DFT results

WCo8 (space group I4/mmm) | PBEsol | magnetic moment 8.93 μB/formula unit
Pb2RuHfO6 (space group I4/m) | PBE (remark: another spin order may be lower) | magnetic moment 2.0 μB/formula unit
Y5Sn2Te5 (space group I4/mmm) | PBEsol | magnetic moment 0.00 μB/formula unit
Ag2CoAl (space group Fm-3m, no. 225) | PBE (remark: another spin order may be lower) | magnetic moment 1.40 μB/formula unit
Cs2AgBr4 (space group P4/mmm) | r²SCAN+rVV10 | magnetic moment 0.00 μB/formula unit
RuP3 (space group Im-3) | r2SCAN | magnetic moment 0.00 μB/formula unit
NbIn32Sn16Te15 (space group P2) | r²SCAN+rVV10 | magnetic moment 5.00 μB/formula unit
AgAuIn2Se4 (space group Pc) | r²SCAN+rVV10 | magnetic moment 0.00 μB/formula unit
Mg3CoO4 (space group Pm-3m, no. 221) | r²SCAN+U | magnetic moment 0.00 μB/formula unit
magnesium silicon arsenide (space group P3m1, no. 156) | r²SCAN+rVV10 | magnetic moment 0.00 μB/formula unit
Sc3PO3 (space group P63/mmc, no. 194) | r2SCAN | magnetic moment 0.00 μB/formula unit
Ga11N11HF (space group Pmn21, no. 31) | HSE06+D3 | magnetic moment 0.00 μB/formula unit
K2PdS6 (space group P42/m, no. 84) | r²SCAN+rVV10 | magnetic moment 0.00 μB/formula unit
Co8Ag (space group I4/mmm) | PBEsol (remark: another spin order may be lower) | magnetic moment 13.48 μB/formula unit
BaMn2Sb2 (space group I4/mmm, no. 139) | LAK (remark: in its own antiferromagnetic order) | magnetic moment 0.00 μB/formula unit
Ca2CuZn2P3 (space group P63/mmc, no. 194) | r2SCAN | magnetic moment 0.00 μB/formula unit